* Heusler GaMnRu2 (Fm-3m): PBE (remark: in its own antiferromagnetic order) total magnetic moment 0.00 μB per formula unit
* Na2O11Sb4 (R-3c): HSE06 total spin moment 0.00 μB/formula unit